Calculations on orthorhombic Mg₃Mn₂O₈ (space group Cmce) with r2SCAN+U yield an isochoric heat capacity (50 K) of 18 J/(mol K), an isochoric heat capacity (100 K) of 79 J/(mol K), an isochoric heat capacity (200 K) of 181 J/(mol K), an isochoric heat capacity (298 K) of 235 J/(mol K), an isochoric heat capacity (600 K) of 295 J/(mol K) and an isochoric heat capacity (1000 K) of 313 J/(mol K).
With PBEsol+DMFT, we obtain for orthorhombic TaCoIr (space group Pmm2) an electronic heat capacity coefficient γ of 4.680 mJ/(mol K²).
Calculations on monoclinic Zr₂Au₆Zn (space group C2/m) with DFT (r2SCAN) yield an energy above hull of 33 meV/atom, a cohesive energy of 4.18 eV/atom, a states at Fermi level of 0.35 per eV per atom, an unenhanced Sommerfeld coefficient of 7.38 mJ/(mol K²), a density of 14.52 g/cm³ and a formation energy with spin-orbit coupling of -0.498 eV/atom.
With DFT (r2SCAN), we obtain for cubic Ca₁₂Ag₆Ga (space group Im3̄) an energy above hull of 66 meV/atom, a cohesive energy of 2.59 eV/atom, a states at Fermi level of 0.78 per eV per atom, an unenhanced Sommerfeld coefficient of 34.8 mJ/(mol K²) and a density of 3.47 g/cm³.